First-principles data

GeNaO5Sb [C2/c] / DFT-PBE / volume of the unit cell 413.1 Å³ / number of atoms in the cell 32
Bi2Fr2Ga2O [C2/m] / DFT (r2SCAN) / volume of the unit cell 472.3 Å³ / number of formula units Z 2
Ba3Rh2Al3 [Pnma] / DFT (r2SCAN) / volume of the unit cell 851.8 Å³ / number of atoms in the cell 32
CaMgO10Ti4 [Amm2] / DFT (r2SCAN) / volume of the unit cell (Z = 2) 444.6 Å³ / volume per atom 13.90 Å³
BC3Ca2N3 [Imm2] / DFT (r2SCAN) / volume of the unit cell (Z = 2) 261.5 Å³
Al2CoY [Cmcm] / HISS / volume of the unit cell 277.7 Å³ / number of formula units Z 4
GeSeSnTe [R3m] / DFT-PBE / volume of the unit cell (hexagonal axes, 12 atoms) 340.6 Å³
HLiO2Pb [P4/nmm] / rev-vdW-DF2 / volume of the unit cell 121.5 Å³ / number of formula units Z 2
Al2Ni3As [R-3m] / MACE-MPA-0 (machine-learned potential) / volume of the unit cell (hexagonal axes) 234.9 Å³ / number of formula units Z 3
Cu4GdTl [F-43m] / DFT (r2SCAN) / volume of the unit cell (24 atoms) 379.7 Å³ / volume per atom 15.82 Å³
AlInN2O2Zn2 [Pc] / PBEsol+D3 / volume of the unit cell 195.8 Å³ / number of atoms in the cell 16 / volume per atom 12.24 Å³
SrMgCuF8 [Cm] / SevenNet-l3i5 (machine-learned potential) / volume of the unit cell (22 atoms) 311.7 Å³